DFT results

r2SCAN+rVV10 run on C13H16F3NO (P-1, no. 2) finished: second-order elastic constant C24 = -2.6 GPa, second-order elastic constant C25 = -1.3 GPa, second-order elastic constant C26 = -1.0 GPa, second-order elastic constant C34 = -2.0 GPa, second-order elastic constant C35 = -1.8 GPa, second-order elastic constant C36 = -0.1 GPa
r2SCAN run on LaIrGe (I41md) finished: second-order elastic constant C11 = 160 GPa, second-order elastic constant C12 = 67.3 GPa, second-order elastic constant C13 = 103 GPa, second-order elastic constant C33 = 196 GPa, second-order elastic constant C44 = 20.2 GPa, second-order elastic constant C66 = 25.8 GPa
r2SCAN run on Rb4B9S9 (P-1, no. 2) finished: second-order elastic constant C24 = 0.8 GPa, second-order elastic constant C25 = 0.1 GPa, second-order elastic constant C26 = 4.8 GPa, second-order elastic constant C34 = 3.4 GPa, second-order elastic constant C35 = 2.1 GPa, second-order elastic constant C36 = -0.7 GPa
r2SCAN+rVV10 run on WO2Cl2 (Pmc2_1, no. 26) (remark: elastically unstable) finished: second-order elastic constant C11 = 22.9 GPa, second-order elastic constant C12 = 2.5 GPa, second-order elastic constant C13 = 3.6 GPa, second-order elastic constant C22 = 98.6 GPa, second-order elastic constant C23 = 54.6 GPa, second-order elastic constant C33 = 94.4 GPa
r2SCAN+U run on Mn2(SO4)3 (P2_1/c, no. 14) finished: second-order elastic constant C44 = 31.6 GPa, second-order elastic constant C55 = 28.5 GPa, second-order elastic constant C66 = 46.0 GPa, second-order elastic constant C15 = 5.6 GPa, second-order elastic constant C25 = 2.3 GPa, second-order elastic constant C35 = 13.8 GPa
r2SCAN run on PdGeF6 (R-3, no. 148) finished: second-order elastic constant C11 = 66.1 GPa, second-order elastic constant C12 = 2.0 GPa, second-order elastic constant C13 = 31.2 GPa, second-order elastic constant C33 = 82.3 GPa, second-order elastic constant C44 = 48.4 GPa, second-order elastic constant C14 = -22.5 GPa
r2SCAN run on Y2NiIn8 (P4/mmm, no. 123) finished: second-order elastic constant C11 = 116 GPa, second-order elastic constant C12 = 40.0 GPa, second-order elastic constant C13 = 46.3 GPa, second-order elastic constant C33 = 113 GPa, second-order elastic constant C44 = 23.6 GPa, second-order elastic constant C66 = 36.5 GPa
r2SCAN run on AgNpO2(SeO3) (P-1, no. 2) finished: second-order elastic constant C44 = 14.4 GPa, second-order elastic constant C55 = 16.7 GPa, second-order elastic constant C66 = 21.9 GPa, second-order elastic constant C14 = -1.5 GPa, second-order elastic constant C15 = 6.3 GPa, second-order elastic constant C16 = -2.7 GPa
r2SCAN run on BaNbRuAs2 (I-4m2) finished: second-order elastic constant C11 = 128 GPa, second-order elastic constant C12 = 78.2 GPa, second-order elastic constant C13 = 60.8 GPa, second-order elastic constant C33 = 106 GPa, second-order elastic constant C44 = 21.4 GPa, second-order elastic constant C66 = 29.9 GPa
r2SCAN+rVV10 run on CdH10C8O12 (P-1, no. 2) finished: second-order elastic constant C44 = 19.9 GPa, second-order elastic constant C55 = 17.6 GPa, second-order elastic constant C66 = 32.0 GPa, second-order elastic constant C14 = -1.2 GPa, second-order elastic constant C15 = 7.1 GPa, second-order elastic constant C16 = -31.4 GPa
r2SCAN run on wolframite-type GaTaO4 finished: second-order elastic constant C11 = 335 GPa, second-order elastic constant C12 = 178 GPa, second-order elastic constant C13 = 175 GPa, second-order elastic constant C22 = 340 GPa, second-order elastic constant C23 = 138 GPa, second-order elastic constant C33 = 382 GPa
r2SCAN run on AuAl5S8 (F-43m) finished: second-order elastic constant C11 = 126 GPa, second-order elastic constant C12 = 81.8 GPa, second-order elastic constant C44 = 54.5 GPa